Calculated properties

Within r2SCAN, Y2In2GaN5 in R-3m (-1.5% biaxial strain in the (10-10) plane) is found to have a strain energy per atom of 5.485 meV per atom and a mean biaxial stress (tension positive) of -4.835 GPa. Within r2SCAN, chalcopyrite MgSiAs2 in I-42d (+0.8% biaxial strain in the (100) plane) is found to have a strain energy per atom of 0.894 meV per atom and a mean biaxial stress (tension positive) of 0.774 GPa. Within PBEsol, Ga₂Ag₂S₃Te in C2 (under biaxial strain of -1.5% in the (001) plane) is found to have a strain energy per atom of 2.331 meV per atom and a mean biaxial stress (tension positive) of -1.084 GPa. SrAsH in P2₁/m (under biaxial strain of -1.6% in the (010) plane) was studied in LAK, where its strain energy per atom equals 2.788 meV per atom and its mean biaxial stress (tension positive) equals -1.217 GPa.